DFT results

Task: estimate the r2SCAN+rVV10 result for NaCl-type NpSb.
Answer: energy of the lowest plasmon mode 11.19 eV, αs (opaque sample) 61 %, visible light transmittance of a 10 nm film 37 % and avg. Im ε_inter for λ from 800 to 2500 nm 13